Calculated properties

CaAsP2 (P-1) by PBEsol (remark: doubtful: it relaxed to a cell whose proportions differ from the given one's by over 8%) -> volume of the unit cell (Z = 2) 166.4 Å³
cubic La3ZrN4 (I-43m, no. 217) by r2SCAN -> volume of the unit cell 1059 Å³, number of formula units Z 8, volume per atom 16.55 Å³
tetragonal RbN3 (P4/mmm, no. 123) by r2SCAN+D3(BJ) -> conventional cell volume 76.14 Å³, number of atoms in the cell 4
tetragonal YLu3Co4C4 (I-42m, no. 121) by r2SCAN -> unit cell volume 346.2 Å³, number of atoms in the cell 24
trigonal AgCu2Al (P-3m1, no. 164) by EAM (force field) -> volume of the unit cell 58.59 Å³, number of atoms in the cell 4
Au7Sn (Fm-3m) by HSE06 -> cell volume 582.5 Å³, number of atoms in the cell 32
AlIn2GaPSb3 (Pm) by SCAN+rVV10 -> unit cell volume 233.9 Å³, number of atoms in the cell 8
orthorhombic Co6Pd2FeNi (Amm2, no. 38) by MACE-MPA-0 (machine-learned potential) -> volume of the unit cell (Z = 2) 243.3 Å³, volume per atom 12.16 Å³